## Zr2YN (space group Cmmm), interstitial He
r²SCAN results
remark: in a cell of 12 atoms
binding energy Eb of one inserted He atom: -1.76 eV
ΔV_rel(He_i): 5.0 Å3